DFT results

[PBEsol] MgZn2SSe2 in Imm2: unit cell volume = 269.2 Å³, number of formula units Z = 2
[r²SCAN] VNiRh2 in P4/mmm: unit cell volume (4 atoms) = 50.84 Å³